Calculated properties

ZrAs<sub>2</sub> [Pnma, #62] by r2SCAN + SOC (remark: The undoped crystal's own electrons and holes change the coefficient by 10 μV/K or more up to 10²⁰ per cm³ at 300 K, up to 10²¹ at 600 K and up to 10²¹ at 900 K, and the second set's often at heavier doping and lower temperature too. Those values, of which some even have their sign reversed, hang on the overlap, and on giving electrons and holes the same relaxation time. r2SCAN can close a real gap. HSE06 gives these bands no gap) -> intrinsic S<sub>aa</sub>(300 K) -35 μV/K, intrinsic S<sub>aa</sub>(600 K) -49 μV/K, intrinsic S<sub>aa</sub>(900 K) -49 μV/K, thermopower S (undoped, b direction, 300 K) 9 μV/K, thermopower S (undoped, b direction, 600 K) 18 μV/K, thermopower S (undoped, b direction, 900 K) 21 μV/K
α-SnS [Pnma] by r2SCAN+rVV10 -> longitudinal sound speed c<sub>l</sub> 3.48 km s⁻¹, shear wave velocity 2.07 km s⁻¹, Θ<sub>D</sub> 231 K; vs experiment: longitudinal speed of sound 3715 m/s (ultrasonic pulse echo), transverse speed of sound 1701 m/s (ultrasonic pulse echo), Debye temperature 270 K (orthorhombic, 80 K)